First-principles data

r2SCAN with HSE06 band edges run on CaHfS3 (space group Pnma), interstitial S (remark: further charges may be stable) finished: transition level above valence band (+4/+2) = 0.05 eV, transition level below conduction band (+4/+2) = 2.29 eV, transition level above valence band (+2/0) = 0.39 eV, transition level below conduction band (+2/0) = 1.95 eV, transition level above valence band (0/-2) = 2.05 eV, transition level below conduction band (0/-2) = 0.29 eV